{"compound": "monoclinic Ba₃Pt₄In₇", "space_group": "C2/m", "method": "r²SCAN", "In 5p electron count per atom (filled states)": 2.1, "barycentre of the filled part of the In 5p band referenced to the Fermi energy [eV]": -2.88}
{"compound": "monoclinic K₂MgBr₆", "space_group": "C2/m", "method": "r2SCAN+rVV10", "K 3p electron count per atom (filled states)": 6.0, "barycentre of the filled part of the K 3p band referenced to the Fermi energy [eV]": -12.66, "Br 4p electron count per atom (filled states)": 5.5, "barycentre of the filled part of the Br 4p band referenced to the Fermi energy [eV]": -2.17}
{"compound": "tetragonal Y₂Cu₃ZnGe₄", "space_group": "P4̄m2", "method": "r²SCAN", "Ge 4s electron count per atom (filled states)": 1.5, "barycentre of the filled part of the Ge 4s band referenced to the Fermi energy [eV]": -9.12, "Ge 4p electron count per atom (filled states)": 3.3, "barycentre of the filled part of the Ge 4p band referenced to the Fermi energy [eV]": -3.56}
{"compound": "tetragonal Nb₆VPd", "space_group": "I4/mmm", "method": "r²SCAN", "Nb 4d electron count per atom (filled states)": 4.2, "barycentre of the filled part of the Nb 4d band referenced to the Fermi energy [eV]": -1.96, "V 3d electron count per atom (filled states)": 3.9, "barycentre of the filled part of the V 3d band referenced to the Fermi energy [eV]": -1.32, "Pd 4d electron count per atom (filled states)": 9.1, "barycentre of the filled part of the Pd 4d band referenced to the Fermi energy [eV]": -4.14}